First-principles data

Li₂ZnSiTe₄ (I4̄2m) was studied in G0W0 from r²SCAN, where its electron complexity factor (G0W0) equals 2.1, its smallest principal electron effective mass (G₀W₀) equals 0.28 m_0, its G₀W₀ conduction-band effective mass in the heavy-mass direction equals 0.34 m_0, its assured electron Fermi-surface complexity factor N_v*K* at the G₀W₀ level equals 1.4 and its assured G0W0 electron DOS effective mass equals 0.32 m_0.